[DFT (r2SCAN)] GeO2 (Ima2): largest clamped film e31f = 0.46 C/m², largest harvesting figure = 5.3 GPa